Calculated properties

With mBEEF, we obtain for the rubidium silver gold telluride Rb2AgAuTe2 (space group P-6m2) a volume of the conventional unit cell (6 atoms) of 208.0 Å³.